Calculated properties

Within RPBE, the (112) surface of PrAgAs2 (P4/nmm) is found to have a ΔE_H (RPBE) of -0.05 eV.

Within RPBE, the (0001) surface of Ni3In2Sn (P6/mmm) (slab: large) is found to have a ΔE_H (RPBE) of -0.54 eV, a ΔE_Cl (RPBE) of -0.63 eV and a RPBE adsorption energy difference E_ads(H) − E_ads(Cl) of 0.08 eV.